DFT results

| crystal | space group | theory | result |
|---|---|---|---|
| In₂AsBi | I4̄2d | LC-ωPBE | unit cell volume (16 atoms) 490.0 Å³ |
| h-zirconium ruthenium phosphide | P6̄2m | r²SCAN | cell volume (9 atoms) 137.0 Å³; volume per atom 15.22 Å³ |
| ordered Zn₀.₇₅Cd₀.₂₅Se | P4̄3m | GGA-PBEsol | cell volume 190.2 Å³; number of atoms in the cell 8; volume per atom 23.77 Å³ |
| intermetallic Fe₄PtPd₃ | P4/mmm | GGA-PBEsol | conventional cell volume 106.0 Å³; number of formula units Z 1 |
| tantalum titanium carbide Ta₂TiC₃ | P3̄m1 | PET-MAD-S 1.6 (machine-learned potential) | unit cell volume (Z = 1) 64.80 Å³; volume per atom 10.80 Å³ |
| CeTi4S8 | R-3m | r²SCAN | volume of the unit cell (hexagonal axes, 39 atoms) 826.4 Å³ |
| rock-salt titanium nitride | - | SevenNet-l3i5 (machine-learned potential) | cell volume 76.81 Å³; number of atoms in the cell 8 |
| tin monoxide (SnO) | Pbca | r²SCAN+rVV10 | volume of the unit cell (16 atoms) 313.1 Å³ |
| niobium vanadium boride NbVB | P3m1 | GGA-PBE | volume of the unit cell (3 atoms) 39.58 Å³ |
| ordered Mg₀.₅Zn₀.₅O | P3m1 | GGA-PBE | unit-cell volume (4 atoms) 49.03 Å³ |
| InAlSb2 | P3m1 | LDA | unit cell volume 123.8 Å³; number of formula units Z 1 |
| Ba₃P₃O₁₀Cl | Pca2₁ | revPBE+D3 | volume of the conventional unit cell 1143 Å³; number of atoms in the cell 68 |